DFT results

compound & symmetry & system & theory & mean distance from Si to its 4 nearest neighbours [Å] \\
\hline
Pb2Si5Ge5 & P-1 & 2 + 2 superlattice & r2SCAN & 2.449 \\